Simulation summary

We ran r2SCAN meta-GGA on Fe₃B₄ (space group Immm) and found that its unit cell volume is 108.2 Å³ and its number of atoms in the cell is 14.

When ordered Ti₀.₅Zr₀.₅WC₂ (space group P2/m) is calculated with PET-OMAD-S (machine-learned potential), the volume of the conventional unit cell (8 atoms) is 85.36 Å³ and the volume per atom is 10.67 Å³.